DFT results

triclinic SrCl₄ (strontium chloride) (P1̄, no. 2), (100) slab, thickness t = 10.2 Å
functional: PBEsol
surface IP: 7.36 eV

alpha-LiErO₂, (001) slab, terminated by O over LiEr, from the bulk band edges
functional: r2SCAN
remark: 4f levels left out
surface IP: 4.56 eV